Simulation summary

ZnV7O12 (P1)
functional: r2SCAN+U
cell volume: 196.6 Å³
number of atoms in the cell: 20

Pd2CuAs (Fm-3m)
functional: r2SCAN-L
cell volume (Z = 4): 235.7 Å³

SrCu3SbO5 (P2_1)
functional: r²SCAN
cell volume: 554.8 Å³
number of atoms in the cell: 40

UCo3B2 (P6/mmm)
functional: r²SCAN
cell volume (6 atoms): 63.90 Å³
volume per atom: 10.65 Å³

PdPtCo2O4 (P2/m)
functional: GGA-PBE
cell volume (Z = 1): 84.25 Å³
volume per atom: 10.53 Å³

SrCaO2 (P4/mmm)
functional: rigid-ion Morse (force field)
cell volume: 61.35 Å³
number of formula units Z: 1

AuSbO3 (C2/m)
functional: r²SCAN
cell volume: 309.6 Å³
number of formula units Z: 4

ZnRhF6 (P-3)
functional: r²SCAN
cell volume: 288.2 Å³
number of atoms in the cell: 24

YAlSi2 (P-3m1)
functional: SG4
cell volume (8 atoms): 152.5 Å³

HfO2 (Pca21)
functional: vdW-DF
cell volume (12 atoms): 140.1 Å³

Ba2AgAuSb2 (P-6m2)
functional: MACE-MPA-0 (machine-learned potential)
cell volume (6 atoms): 190.0 Å³

SrY2O4 (Fd-3m)
functional: HSE
cell volume: 929.7 Å³
number of atoms in the cell: 56

GaAlP2 (Pmn2_1)
functional: DFT-LDA
cell volume: 158.9 Å³
number of formula units Z: 2

Li4PbSe2I2 (P4/mmm)
functional: MACE-MPA-0 (machine-learned potential)
cell volume (Z = 1): 259.2 Å³

PtSnS (R3)
functional: r2SCAN+rVV10
cell volume (hexagonal axes, 36 atoms): 693.7 Å³

PbFe2(AsO4)2(OH)2 (C2/m)
functional: r²SCAN
cell volume: 393.4 Å³
number of atoms in the cell: 34

CdZnTe2 (P3m1)
functional: Stillinger-Weber (force field)
cell volume: 372.2 Å³
number of formula units Z: 3

Ge4S3Te (C2/m)
functional: GGA-PBEsol
cell volume: 330.2 Å³
number of formula units Z: 2
volume per atom: 20.64 Å³

chalcopyrite silver aluminium telluride
functional: r2SCAN0
cell volume (16 atoms): 488.0 Å³

RbInSe (P21/m)
functional: WC
cell volume (Z = 2): 200.9 Å³
volume per atom: 33.49 Å³

barium plumbate (BaPbO3) (R-3)
functional: HISS+SOC
cell volume (hexagonal axes): 508.5 Å³
number of formula units Z: 6

KPbVO4 (Pnma)
functional: r²SCAN
cell volume: 450.8 Å³
number of formula units Z: 4

wurtzite zinc sulphide (P6_3mc)
functional: r²SCAN
cell volume (Z = 2): 77.71 Å³
volume per atom: 19.43 Å³

Lu15Bi16ReO48 (P1)
functional: r²SCAN
cell volume (Z = 1): 1211 Å³
volume per atom: 15.14 Å³

YAl2 (P6/mmm)
functional: GGA-PBEsol
cell volume: 61.46 Å³
number of formula units Z: 1

Te (C2/m)
functional: DFT-LDA
cell volume (6 atoms): 188.4 Å³

Ac2SeTeH2 (P-3m1)
functional: PET-OMat-S+D3(BJ) (machine-learned potential)
cell volume: 132.7 Å³
number of formula units Z: 1

NbW2 (Fmmm)
functional: rev-vdW-DF2
cell volume (Z = 4): 198.0 Å³

Cu3RuO4 (P-1)
functional: r²SCAN
cell volume: 184.3 Å³
number of formula units Z: 2

SiGeN2O (P2_1)
functional: SevenNet-0 (machine-learned potential)
cell volume (Z = 2): 132.1 Å³
volume per atom: 13.21 Å³

SrCaBi2O6 (R3)
functional: HSE
cell volume (hexagonal axes): 457.0 Å³
number of formula units Z: 3

Ir3RhSn2 (Pmn2_1)
functional: r²SCAN
cell volume (Z = 2): 191.2 Å³